DFT-r2SCAN gives Hg3O(AsO4) (space group P21/c) a conventional cell volume (36 atoms) of 573.8 Å³.
B3LYP predicts that NaH (space group Fm-3m) has a unit-cell volume of 111.1 Å³, a number of atoms in the cell of 8 and a volume per atom of 13.89 Å³.
SCAN predicts that HfTaAl2 (space group Cmmm) has a unit cell volume (Z = 2) of 137.5 Å³.
DFT-PBEsol gives ErLuV2O8 (space group I-4) a volume of the conventional unit cell (24 atoms) of 271.6 Å³.
EAM (force field) gives CoPt5Cu4 (space group P4/mmm) a unit-cell volume of 128.2 Å³ and a number of atoms in the cell of 10.
r2SCAN+U predicts that ZrVF6 (space group Fm-3m) has a volume of the unit cell of 543.7 Å³, a number of formula units Z of 4 and a volume per atom of 16.99 Å³.
r2SCAN+U predicts that FeInV2O8 (space group C2/m) has a unit cell volume of 625.0 Å³ and a number of atoms in the cell of 48.
DFT-PBEsol predicts that ScPdNiGa (space group P6_3mc) has a volume of the conventional unit cell of 122.7 Å³ and a number of formula units Z of 2.
mBEEF gives YFe2GeSi (space group I4mm) (remark: doubtful: it relaxed to a cell whose proportions differ from the given one's by over 8%) a unit cell volume (10 atoms) of 159.2 Å³.
r2SCAN+rVV10 predicts that Ba2IrO5 (space group Pnma) has a volume of the unit cell of 474.2 Å³, a number of atoms in the cell of 32 and a volume per atom of 14.82 Å³.
DFT-r2SCAN predicts that CaGa2O4 (space group Pna21) has a conventional cell volume (56 atoms) of 729.1 Å³ and a volume per atom of 13.02 Å³.
DFT-r2SCAN gives ZrIn3 (space group I4/mmm) a conventional cell volume of 356.5 Å³ and a number of formula units Z of 4.
SevenNet-0 (machine-learned potential) predicts that Ti6WAl5 (space group Cmmm) has a cell volume of 390.1 Å³ and a number of atoms in the cell of 24.
SCAN+rVV10 gives AcHgO6I (space group P312) a conventional cell volume (9 atoms) of 139.5 Å³ and a volume per atom of 15.50 Å³.
DFT-r2SCAN predicts that Ba2Ag2In (space group P4/mbm) has a unit cell volume (Z = 2) of 326.8 Å³.
MACE-MPA-0 (machine-learned potential) gives Na4TiSnO6 (space group C2) a cell volume of 578.4 Å³ and a number of atoms in the cell of 48.